DFT results

[r2SCAN+rVV10] C12H12CdO6 in C2/c: H–O nearest-neighbor distance = 0.98 Å, H–C nearest-neighbor distance = 1.08 Å, C–O nearest-neighbor distance = 1.27 Å, shortest C–C bond length = 1.34 Å, Cd–O nearest-neighbor distance = 2.21 Å
[r2SCAN] tetragonal BCr: shortest B–B bond length = 1.77 Å, Cr–B nearest-neighbor distance = 2.15 Å
[r2SCAN] HfFeP in P-62m: Fe–P nearest-neighbor distance = 2.38 Å, Hf–P nearest-neighbor distance = 2.62 Å
[r2SCAN] Ru3Rh in Pmm2: shortest Ru–Ru bond length = 2.64 Å, Ru–Rh nearest-neighbor distance = 2.65 Å
[r2SCAN] orthorhombic AgCu₇ in Cmmm, orthorhombic: shortest Cu–Cu bond length = 2.48 Å, Cu–Ag nearest-neighbor distance = 2.60 Å
[r2SCAN] monoclinic B₂Cs₂O₇Pu in C2/c, monoclinic: B–O nearest-neighbor distance = 1.35 Å, Pu–O nearest-neighbor distance = 1.80 Å, Cs–O nearest-neighbor distance = 2.99 Å
[r2SCAN] orthorhombic PRhRu in Pnma, orthorhombic: Ru–P nearest-neighbor distance = 2.26 Å, Rh–P nearest-neighbor distance = 2.31 Å
[r2SCAN] monoclinic In₂S₃ in C2/m, monoclinic: In–S nearest-neighbor distance = 2.44 Å
[r2SCAN] tetragonal CaGe₂NiPt in I4̄m2, tetragonal: Ni–Ge nearest-neighbor distance = 2.44 Å, Pt–Ge nearest-neighbor distance = 2.44 Å, Ca–Ge nearest-neighbor distance = 3.21 Å
[r2SCAN] hexagonal HfMg₃Zr in P6₃mc, hexagonal: shortest Hf–Hf bond length = 3.07 Å, shortest Mg–Mg bond length = 3.07 Å, shortest Zr–Zr bond length = 3.07 Å
[r2SCAN+rVV10] triclinic C₁₀H₈ClN₃O₂ in P1̄, triclinic: C–Cl nearest-neighbor distance = 1.74 Å
[r2SCAN+U] chromium jarosite (Cr₃H₆KO₁₄S₂): H–O nearest-neighbor distance = 0.97 Å, S–O nearest-neighbor distance = 1.46 Å, Cr–O nearest-neighbor distance = 1.97 Å, K–O nearest-neighbor distance = 2.83 Å
[r2SCAN] tetragonal AlPd₂Zr₃ in P4/mmm, tetragonal: Zr–Pd nearest-neighbor distance = 2.90 Å, Zr–Al nearest-neighbor distance = 2.98 Å
[r2SCAN] tetragonal Ba₂Ge₄PdPt₃ in P4̄m2, tetragonal: Pd–Ge nearest-neighbor distance = 2.57 Å, Pt–Ge nearest-neighbor distance = 2.57 Å, Ba–Ge nearest-neighbor distance = 3.38 Å
[r2SCAN+U] monoclinic Fe₂O₈P₂Zn in C2/c, monoclinic: P–O nearest-neighbor distance = 1.52 Å, Fe–O nearest-neighbor distance = 1.97 Å, Zn–O nearest-neighbor distance = 2.05 Å
[r2SCAN+rVV10] Gd2O2IBr in P4mm: Gd–O nearest-neighbor distance = 2.27 Å, Gd–Br nearest-neighbor distance = 3.20 Å, Gd–I nearest-neighbor distance = 3.35 Å
[r2SCAN] monoclinic Am₂O₆ScTa in P2₁/c, monoclinic: Ta–O nearest-neighbor distance = 2.01 Å, Sc–O nearest-neighbor distance = 2.11 Å, Am–O nearest-neighbor distance = 2.48 Å
[r2SCAN+rVV10] hexagonal AmRbS₂ in P6₃/mmc, hexagonal: Am–S nearest-neighbor distance = 2.81 Å, Rb–S nearest-neighbor distance = 3.33 Å
[r2SCAN+rVV10] cubic Br₂CdCl₆Na₆ in Fm3̄m, cubic: Cd–Cl nearest-neighbor distance = 2.65 Å, Na–Br nearest-neighbor distance = 2.83 Å
[r2SCAN+rVV10] orthorhombic Br₂Co₂SeTe in Pmm2, orthorhombic: Co–Se nearest-neighbor distance = 2.39 Å, Co–Br nearest-neighbor distance = 2.41 Å, Co–Te nearest-neighbor distance = 2.46 Å
[r2SCAN] cubic B₆Mg₂Ni₂₁ in Fm3̄m, cubic: Ni–B nearest-neighbor distance = 2.06 Å, shortest Ni–Ni bond length = 2.39 Å, Mg–Ni nearest-neighbor distance = 2.44 Å
[r2SCAN+rVV10] cubic Br₆IrK₂: Ir–Br nearest-neighbor distance = 2.47 Å, K–Br nearest-neighbor distance = 3.60 Å
[r2SCAN] monoclinic Ba₂Hf₃O₈ in C2/m, monoclinic: Hf–O nearest-neighbor distance = 2.05 Å, Ba–O nearest-neighbor distance = 2.58 Å
[r2SCAN+rVV10] monoclinic C₆H₄N₃NaO₃S in P2₁/c, monoclinic: C–H nearest-neighbor distance = 1.08 Å, shortest N–N bond length = 1.13 Å, shortest C–C bond length = 1.38 Å, O–S nearest-neighbor distance = 1.46 Å, Na–O nearest-neighbor distance = 2.26 Å
[r2SCAN] CaHfNi10 in Pmmm: shortest Ni–Ni bond length = 2.33 Å, Hf–Ni nearest-neighbor distance = 2.67 Å, Ca–Ni nearest-neighbor distance = 2.80 Å
[r2SCAN] tetragonal In₅LaSr₄ in P4/mmm, tetragonal: La–In nearest-neighbor distance = 3.43 Å, Sr–In nearest-neighbor distance = 3.51 Å
[r2SCAN] ZrNiIrIn in F-43m: Ni–In nearest-neighbor distance = 2.78 Å, Zr–Ir nearest-neighbor distance = 2.78 Å, Zr–Ni nearest-neighbor distance = 2.78 Å
[r2SCAN] orthorhombic Pd₃Pt in Pmm2, orthorhombic: shortest Pd–Pd bond length = 2.74 Å, shortest Pt–Pt bond length = 2.75 Å
[r2SCAN+U] NiIrF6 in R-3: Ir–F nearest-neighbor distance = 1.94 Å, Ni–F nearest-neighbor distance = 2.00 Å
[r2SCAN] cubic HfNiSb in F4̄3m, cubic: Hf–Ni nearest-neighbor distance = 2.63 Å, Ni–Sb nearest-neighbor distance = 2.63 Å
[r2SCAN+U+rVV10] orthorhombic CrFO in Pmmn, orthorhombic: Cr–F nearest-neighbor distance = 1.94 Å, Cr–O nearest-neighbor distance = 1.98 Å
[r2SCAN] orthorhombic CoGeMo in Pnma, orthorhombic: Co–Ge nearest-neighbor distance = 2.33 Å, Mo–Ge nearest-neighbor distance = 2.58 Å